Formula	Theory	Remark	Result	expt.
cubic BP(110)/cubic PbSe(100) heterointerface	r2SCAN+rVV10 with HSE06 band edges	-	valence offset (film less substrate) -0.233 eV; conduction offset (film less substrate) 1.41 eV	-
C-type Gd2O3(110)/cubic Cs2TeCl6(110) heterointerface	r2SCAN+rVV10 with HSE06 band edges	4f levels left out	valence offset (film less substrate) 0.353 eV; conduction offset (film less substrate) 2.56 eV	-
P63/mmc WSe2(0001) on Pnma LaBO3(011)	r2SCAN+rVV10 with HSE06 band edges	-	valence offset (film less substrate) 0.98 eV; conduction offset (film less substrate) -4.34 eV	-
cubic SrTe(100)/cubic AlAs(110) heterointerface	r2SCAN+rVV10 with HSE06 band edges	-	valence offset (film less substrate) 0.0822 eV; conduction offset (film less substrate) 0.300 eV	-
pyrite-type RuTe2(111)/rhombohedral Al4C3(0001) heterointerface	r2SCAN+rVV10 with HSE06 band edges	-	valence offset (film less substrate) -0.38 eV; conduction offset (film less substrate) -1.82 eV	-
R-3m Ba3As2O8(0001) on P-3m1 CaMg2As2(0001)	r2SCAN+rVV10 with HSE06 band edges	-	valence offset (film less substrate) -3.88 eV; conduction offset (film less substrate) 0.54 eV	-
hexagonal GaN(10-10)/HfO2(001) [Pbca] heterointerface, coincidence cell 2	r2SCAN+rVV10 with HSE06 band edges	-	valence offset (film less substrate) 2.44 eV; conduction offset (film less substrate) -0.371 eV	the interface of GaN with HfO2: valence band offset = 0.3 eV (in size), conduction band offset = 2.5 eV (HfO2's edge is the higher, plasma oxidation of Hf, XPS)
Pnma GdScO3(110) on Cmc21 Si2N2O(100)	r2SCAN+rVV10 with HSE06 band edges	4f levels left out	valence offset (film less substrate) 0.08 eV; conduction offset (film less substrate) -0.28 eV	-
SiO2(100) [P41212]/CaFe2O4-type SrIn2O4(001) heterointerface	r2SCAN+rVV10 with HSE06 band edges	-	valence offset (film less substrate) -0.80 eV; conduction offset (film less substrate) 3.27 eV	-
cubic LiCl(100)/cubic BaSe(100) heterointerface	r2SCAN+rVV10 with HSE06 band edges	-	valence offset (film less substrate) -2.31 eV; conduction offset (film less substrate) 2.92 eV	-
Fm-3m CaS(100) on P-62m CaAgP(10-10)	r2SCAN+rVV10 with HSE06 band edges	-	valence offset (film less substrate) -2.94 eV; conduction offset (film less substrate) 0.314 eV	-
cubic C(100)/pyroxene-type BiGaO3(100) heterointerface	r2SCAN+rVV10 with HSE06 band edges	-	valence offset (film less substrate) 1.57 eV; conduction offset (film less substrate) 3.93 eV	-
perovskite CaSnO3(100)/orthorhombic CaBr2(010) heterointerface	r2SCAN+rVV10 with HSE06 band edges	-	valence offset (film less substrate) -0.88 eV; conduction offset (film less substrate) -2.56 eV	-
hexagonal Si3N4(11-20)/tetragonal BaMoO4(101) heterointerface	r2SCAN+rVV10 with HSE06 band edges	-	valence offset (film less substrate) 2.50 eV; conduction offset (film less substrate) 2.77 eV	-
orthorhombic PtO2(010)/cubic Cs2GeF6(110) heterointerface	r2SCAN+rVV10 with HSE06 band edges	-	valence offset (film less substrate) 3.96 eV; conduction offset (film less substrate) -2.72 eV	-
cubic BN(100)/cation-ordered rock-salt Li3NbO4(100) heterointerface	r2SCAN+rVV10 with HSE06 band edges	-	valence offset (film less substrate) 2.12 eV; conduction offset (film less substrate) 2.43 eV	-
Pa-3 SrN2O6(100) on I41/a ZrGeO4(001)	r2SCAN+rVV10 with HSE06 band edges	-	valence offset (film less substrate) -0.40 eV; conduction offset (film less substrate) -0.44 eV	-
β-SiB3(010)/orthorhombic ZnSb(010) heterointerface	r2SCAN+rVV10 with HSE06 band edges	-	valence offset (film less substrate) -0.93 eV	-
P42/mnm SnO2(110) on Pm-3m CsPbF3(110), fit 2	r2SCAN+rVV10 with HSE06 band edges	-	valence offset (film less substrate) -2.43 eV; conduction offset (film less substrate) -2.34 eV	-
tetragonal CdSnP2(101)/tetragonal CdGeAs2(101) heterointerface, coincidence cell 2	r2SCAN+rVV10	not checked against measurements	valence offset (film less substrate) -0.38 eV; conduction offset (film less substrate) 0.33 eV	-
cubic ZnS(110)/β-Ba2TiO4(10-1) heterointerface	r2SCAN+rVV10 with HSE06 band edges	-	valence offset (film less substrate) 0.839 eV; conduction offset (film less substrate) -1.52 eV	-
cubic Y2O3(110)/cubic antiperovskite K3AuO(110) heterointerface	r2SCAN+rVV10 with HSE06 band edges	-	valence offset (film less substrate) -0.93 eV; conduction offset (film less substrate) 3.34 eV	-
orthorhombic PtF4(010)/hexagonal Sc2O2S(0001) heterointerface	r2SCAN+rVV10 with HSE06 band edges	-	valence offset (film less substrate) -1.95 eV; conduction offset (film less substrate) -1.89 eV	-
perovskite GdScO3(001)/cubic ScF3(110) heterointerface	r2SCAN+rVV10 with HSE06 band edges	4f levels left out	valence offset (film less substrate) 3.40 eV; conduction offset (film less substrate) 0.894 eV	-
trirutile Bi2MgO6(101)/cubic HfO2(110) heterointerface	r2SCAN+rVV10 with HSE06 band edges	-	valence offset (film less substrate) -0.791 eV; conduction offset (film less substrate) -5.15 eV	-
chalcopyrite MgGeP2(001)/cubic CrN(100) heterointerface	r2SCAN+rVV10 with HSE06 band edges	-	valence offset (film less substrate) 0.31 eV; conduction offset (film less substrate) 0.78 eV	-
tetragonal SnO2(100)/trigonal SnSe2(0001) heterointerface	r2SCAN+rVV10 with HSE06 band edges	-	valence offset (film less substrate) -2.05 eV; conduction offset (film less substrate) -0.470 eV	-
rhombohedral CuInO2(01-12)/cuprite Cu2O(111) heterointerface	r2SCAN+rVV10 with HSE06 band edges	-	valence offset (film less substrate) -0.391 eV; conduction offset (film less substrate) -0.657 eV	-
Fm-3m MgO(100) on Pnnm InS(010)	r2SCAN+rVV10 with HSE06 band edges	-	valence offset (film less substrate) 0.380 eV; conduction offset (film less substrate) 5.19 eV	-
orthorhombic OsAs2(010)/orthorhombic InGaN2(100) [wurtzite (11-20)] heterointerface	r2SCAN+rVV10 with HSE06 band edges	-	valence offset (film less substrate) 0.644 eV; conduction offset (film less substrate) 0.304 eV	-
monoclinic Ag2SiS3(001)/rock-salt MgO(100) heterointerface	r2SCAN+rVV10 with HSE06 band edges	-	valence offset (film less substrate) 0.72 eV; conduction offset (film less substrate) -3.47 eV	-
orthorhombic BaH2(011)/tetragonal MgF2(110) heterointerface	r2SCAN+rVV10 with HSE06 band edges	-	valence offset (film less substrate) 4.53 eV; conduction offset (film less substrate) -1.21 eV	-